wolframite-type ScTaO4 [P2/c] by PET-OMat-S (machine-learned potential) → conventional cell volume 143.5 Å³, number of atoms in the cell 12
YDy2O4I [#63] by GGA-PBE → cell volume (Z = 4) 579.5 Å³
double perovskite PtZnLa2O6 by r2SCAN+rVV10 → unit cell volume 249.8 Å³, number of formula units Z 2
Cu3Rh5 [#166] by r²SCAN → unit cell volume (hexagonal axes) 313.0 Å³, number of atoms in the cell 24, volume per atom 13.04 Å³
AgMg [#221] by DFT-LDA → cell volume V 33.77 Å³, number of formula units Z 1
PtTaSe2Te2 [#10] by optB88-vdW → cell volume V (Z = 1) 162.5 Å³
FeO2 [P42/mnm] by DFT-LDA (remark: not the ground state; doubtful) → unit cell volume 49.81 Å³, number of atoms in the cell 6, volume per atom 8.302 Å³
GaIn2Sc3N6 [#12] by r²SCAN → volume of the conventional unit cell 276.6 Å³, number of atoms in the cell 24